Computed values

Calculations on rhombohedral AuIn2Bi (space group R3m) with PBEsol yield a formation energy of -0.1 eV/atom.
With HSE06, we obtain for AgNi2IO6 (space group R3) (remark: not the ground state) a formation energy of -0.7 eV/atom.
Calculations on orthorhombic RbAlS2 (space group Ama2) with LDA yield a formation energy of -1.4 eV/atom.
With r2SCAN, we obtain for a statistically disordered mixed crystal of Ba2Sn0.889Zr0.111O4 (space group I4/mmm) a formation energy of -2.7 eV/atom.
Calculations on Sc2HfRu3 (space group P-3m1) with r2SCAN yield a formation energy of -0.7 eV/atom.
Calculations on CsBiBeS3 (space group P21/m) with r2SCAN+rVV10 yield a formation energy of -1.0 eV/atom.
Calculations on orthorhombic Ca2NbO3N (space group Cmc2_1) with r2SCAN yield a formation energy of -2.7 eV/atom.
Calculations on tetragonal MgHfBi (space group P4/nmm) with LDA (remark: doubtful: it includes the strain energy of another functional's geometry) yield a formation energy of -0.3 eV/atom.